formula & symmetry & case & theory & unrelaxed defect formation energy [eV] \\
\hline
Sn$_{2}$Y & Cmcm & neutral Sn vacancy defect (VSn), Wyckoff 4c, x = 0, y = 0.75, z = 0.25, tin-rich & r²SCAN & 1.38 \\
Al$_{2}$CuAgS$_{4}$ & I$\bar{4}$2m & neutral Cu vacancy defect (VCu), Cu-rich & r²SCAN & 0.89 \\
AlGa$_{2}$Zn$_{9}$ & P4/mmm & neutral Al vacancy defect (VAl), Al-rich & r²SCAN & 0.53 \\
Sc9Mg3O2 & P-3m1 & neutral O vacancy, O-rich & r²SCAN & 6.80 \\